Q: What does r2SCAN give for MgSnP2O7 (P-1)?
A: The E_above_hull is 53 meV atom⁻¹, the energy of cohesion is 5.24 eV per atom, the density is 3.89 g/cc and the SOC-corrected formation energy is -2.361 eV per atom.

Q: What does PBEsol give for TiZrSr2O6 (C2/m) (+0.8% biaxial strain in the (001) plane)?
A: The energy difference ΔE with respect to the unstrained lattice is 1.501 meV atom⁻¹ and the mean in-plane stress (negative in compression) is 2.347 GPa.

Task: estimate the PBEsol result for an arsenic-on-phosphorus substitution (As_{P}) in V3P (Pm-3n) (1 in 8).
Answer: substitution energy 0.92 eV

Task: estimate the HSE06+SOC result for holes in the valence band of InMg2AgS4 (I-42m).
Answer: max. power factor/τ (T = 300 K) 25 ×10¹⁰ W/(m K² s), max. power factor/τ (T = 600 K) 50 ×10¹⁰ W/(m K² s) and max. power factor/τ (T = 900 K) 56 ×10¹⁰ W/(m K² s)

Task: estimate the HSE12s result for a 2D sheet of SnPdSe3 (P21/m) (1 layer).
Answer: vacuum work function 5.29 eV

Q: What does r2SCAN give for PdCo7 (Fm-3m)?
A: The B0 is 202 GPa.

Q: What does HSE06 give for Na2V(SO4)F3 (P-1)?
A: The computed bandgap is 3.49 eV.

Q: What does r2SCAN give for alpha-Pt2Si?
A: The mean Bader charge on platinum atoms is -0.79 e and the mean Bader charge on silicon atoms is 1.58 e.

Q: What does r2SCAN+rVV10 give for Fe3Sb2 (P21/m)?
A: The net spin moment is 1.55 μB per atom.

Q: What does r2SCAN give for Ga2In3Sr3 (Cmcm)?
A: The mean energy for a set of vacant lattice sites is 1.23 eV.

Q: What does r2SCAN give for Ag2RuSc2 (I4/mmm)?
A: The lowest zone-center optical phonon frequency (negative if imaginary) is 107.0 cm⁻¹.

Task: estimate the r2SCAN result for Mo4Ti (R-3m).
Answer: Im ε_inter at ħω = 3 eV 22 and Im ε_inter at ħω = 5 eV 17

Task: estimate the HSE06+TS (on r2SCAN+rVV10's structures) result for Sb2Se2S (R-3m) (scheme: MBD-FI, parts: layers).
Answer: HSE06 exfoliation energy E_exf with TS dispersion correction 15.6 meV Å⁻²

Task: estimate the r2SCAN+U+rVV10 result for CoP2F12 (P-1).
Answer: electron DOS effective mass 34 m_0, effective density of states in the conduction band at 300 K 4.9e+21 cm⁻³, energy distance to the next-lowest conduction band with the same spin orientation 1.02 eV, hole effective mass parallel to the layers 42 m_0, valence band DOS mass 29 m_0 and effective DOS Nv (T = 300 K) 4e+21 cm⁻³

Q: What does r2SCAN+U give for NiBi2O6 (P312)?
A: The net spin moment is 0.00 μB per atom.

Q: What does PBEsol give for Ru4W4Ta (I4/mmm)?
A: The average volume per atom is 15.1 Å³/atom.

Q: What does r2SCAN+SOC give for MgGa2Te4 (I-4)?
A: The intrinsic Seebeck coefficient at 900 K is -141 μV/K.

Q: What does r2SCAN+rVV10 give for C11H11ClO3 (P21)?
A: The B/G is 2.73, the longitudinal speed of sound is 3.33 km/s, the sound velocity vT (shear mode) is 1.65 km/s, the mean sound speed is 1.85 km/s, the θD is 257 K and the amorphous limit of the lattice thermal conductivity is 0.80 W/mK.

Q: What does r2SCAN give for RuNbTi4 (C2/m)?
A: The electric field gradient Vzz at Nb is -3.81 ×10²¹ V/m², the ηQ(Nb) is 0.98, the absolute value of eQV_zz/h at the niobium nucleus is 29.5 MHz, the highest NQR transition frequency for Nb is 4.51 MHz, the electric field gradient Vzz at Ru is 5.06 ×10²¹ V/m² and the ηQ(Ru) is 0.57.

Q: What does r2SCAN+rVV10 give for NdYb3S6 (P21/m)?
A: The Nd 5d orbital occupancy per atom is 1.8, the Yb 5d orbital occupancy per atom is 1.9, the Yb 4f orbital occupancy per atom is 13.3, the centroid of the occupied Yb 4f PDOS (EF = 0) is -1.63 eV, the S 3p orbital occupancy per atom is 4.6 and the centroid of the occupied S 3p PDOS (EF = 0) is -2.04 eV.

Q: What does r2SCAN+rVV10 shifted to the HSE06 gap give for Tb2PrK3Se6 (C2/m)?
A: The refractive index extrapolated to infinite wavelength is 2.29, the electronic dielectric constant is 5.23, the refractive index n (λ = 589 nm) is 2.44, the birefringence in the long-wavelength limit is 0.134, the Δn(589 nm) is 0.186 and the Abbe's number is 10.

Task: estimate the HSE06 result for a lithium-on-beryllium substitution (Li_{Be}) in BeK4P2 (R-3m) (remark: further charges may be stable).
Answer: (0/-1) thermodynamic transition level above the valence band edge 0.77 eV and (0/-1) thermodynamic transition level below the conduction band edge 1.12 eV

Task: estimate the r2SCAN+rVV10 result for Pb2Sb2Te5 (P-3m1).
Answer: average volume per atom 33.4 Å³/atom

Q: What does r2SCAN+U give for UK3Ge2O8 (P-3m1)?
A: The me* in the ab plane is 2.2 m_0.